r2SCAN+rVV10 gives ScHfTiB6 in P-6m2 a net magnetic moment μ of 0.00 μB per atom.
DFT (r2SCAN) gives ordered PdSn0.5Ge0.5 in #26 an ε2^inter(0.5 eV) of 61, an ε2^inter(0.75 eV) of 39, an ε2^inter(1 eV) of 34, an ε2^inter(1.25 eV) of 27, an ε2^inter(1.5 eV) of 24 and an ε2^inter(2 eV) of 25.
r2SCAN+rVV10 predicts that an orthorhombic Mo2C(010)/monoclinic Ta2O5(110) stack (remark: this method failed a lab check: work of separation) has an interfacial work of separation of 2.03 J/m².
AM05 gives PdNiAuIn in #47 a mean atomic volume of 15.3 A^3/atom.
r2SCAN+rVV10 gives KSb2 in #12 an rms atomic displacement of potassium per Cartesian direction at 0 K of 0.070 Å and an rms atomic displacement of antimony per Cartesian direction at 0 K of 0.044 Å.
WC gives K2In2S3Te in C2 a calculated minimum direct energy gap of 1.786 eV.
DFT (r2SCAN) predicts that Y2CoGa in #11 has a formation energy per atom of -0.34 eV atom⁻¹.
DFT (r2SCAN) gives WMn2Ga in #123 a density of electronic states g(E) within roughly 0.2 eV on either side of the Fermi level of 0.537 states/eV per atom, an average Fermi velocity of 3.209 10⁵ m/s, a spin polarization near EF of 36.66 % and a largest atomic spin magnetic moment of 3.281 Bohr magnetons.
PBEsol+DMFT at 600 K with a fixed double counting, paramagnetic predicts that MnO3 (manganese(VI) oxide) in #13 (double counting: fixed, bands: pbesol, kelvin: 600) has a paramagnetic DMFT band gap of 0.0 eV, a DFT+DMFT mass enhancement factor of 1.35, a coefficient of the T-linear electronic heat capacity per formula unit in DMFT of 6.3 mJ/(mol K²), a max. long-lived local moment mz (DMFT, PM phase) of 0.38 Bohr magnetons and a highest DMFT-calculated instantaneous local moment along the quantization axis of 1.88 Bohr magnetons.
DFT (r2SCAN) gives Sc3Mg3PdAu2 in #189 a magnitude of the Mg quadrupole coupling constant of 1.80 MHz, a highest Mg NQR frequency of 0.538 MHz, a Vzz(Pd) of 2.48 ×10²¹ V/m², a η of the EFG at Pd of 0.00, a magnitude of the Pd quadrupole coupling constant of 39.6 MHz and a highest Pd NQR frequency of 11.9 MHz.
r2SCAN+rVV10 predicts that RbCuAu2S2 in #12 has a Pugh's ratio B/G of 2.02, a longitudinal sound velocity of 2.25 km s⁻¹, a shear sound velocity of 1.23 km s⁻¹, an average elastic wave velocity vm of 1.37 km s⁻¹, a ΘD of 139 K and a minimum lattice thermal conductivity of 0.31 W/(m K).
r2SCAN+rVV10 predicts that rhombohedral perovskite-type LaAlO3(10−10) covered by NiAl(110) (remark: this method failed a lab check: a work of adhesion's change between two substrates) has an interfacial work of separation of 0.92 J/m², an interfacial work of adhesion (bounded above by 2γ of the metal) of 0.92 J/m² and an angle of contact of 123 deg.
DFT (r2SCAN) gives Li2Sr8B20O36(B2O5)(OH)2 in P-1 an elastic constant C45 of -3.1 GPa, an elastic constant C46 of 2.3 GPa and an elastic constant C56 of 1.7 GPa.
r2SCAN+U gives Na4PuO4(OH)3·2H2O in #2 a calculated band gap of 2.44 eV.
r2SCAN+rVV10 shifted to the HSE06 gap gives C5H11KO8S in #4 a refractive index n (λ → ∞) of 1.60, an ion-clamped dielectric constant of 2.56, a n(589 nm) of 1.61, an optical birefringence (λ → ∞) of 0.017, an optical anisotropy Δn (589 nm) of 0.017 and an Abbe number of 78.
r2SCAN with spin–orbit coupling predicts that Ni5Pt2 in C2/c has an orbital magnetic moment of platinum with spins along the b axis of 0.088 Bohr magnetons.